FeIr2 in P-3m1
functional: optB86b-vdW
unit-cell volume (3 atoms): 40.49 Å³

RbZn2PS in I4mm
functional: DFT-r2SCAN
unit cell volume (10 atoms): 228.1 Å³
volume per atom: 22.81 Å³

FeCoSi in Pnma
functional: DFT-PBEsol
cell volume (12 atoms): 130.9 Å³

MgZrF₆ (magnesium hexafluorozirconate) in R3̄
functional: DFT-PBEsol
volume of the unit cell (hexagonal axes): 382.2 Å³
number of formula units Z: 3

Zn₂TiMoN₄ in Pm
functional: DFT-r2SCAN
cell volume V (Z = 2): 177.9 Å³
volume per atom: 11.12 Å³

Ca₂Ir₆Pt₃B₆ in P6/mmm
functional: DFT-r2SCAN
volume of the unit cell: 240.0 Å³
number of atoms in the cell: 17

Cu5MgO8 in P-1
functional: DFT-r2SCAN
unit cell volume (Z = 1): 142.8 Å³

rock salt vanadium mononitride
functional: DFT-PBE
unit-cell volume: 70.47 Å³
number of atoms in the cell: 8

β-brass (CuZn) in Pm-3m
functional: B3LYP
unit cell volume (Z = 1): 27.26 Å³

PdAu in R3̄m
functional: PET-OMAD-S (machine-learned potential)
unit cell volume (hexagonal axes, 6 atoms): 94.15 Å³
volume per atom: 15.69 Å³

Ga₂BAs₃ in P3m1
functional: PBE+D3
cell volume (6 atoms): 121.2 Å³

Ti2Ir2Co2CdGa in P-4m2
functional: rVV10
volume of the unit cell: 116.6 Å³
number of formula units Z: 1